Sb1.25Bi0.75Se3 in Pnma, random alloy / r2SCAN+rVV10 / formation energy -0.34 eV/atom